Computed values

LaCr2Si2 [I4/mmm] / MACE-MPA-0 (machine-learned potential) (remark: not the ground state; doubtful: it relaxed to a cell whose proportions differ from the given one's by over 8%) / formation energy -0.35 eV/atom
Li4TiSe4 [I-42m] / r²SCAN / formation energy -1.37 eV/atom
KPdRhF6 [Imma] / r²SCAN / formation energy -1.96 eV/atom
Rb3Y3PtO8 [R-3m] / r²SCAN / formation energy -2.50 eV/atom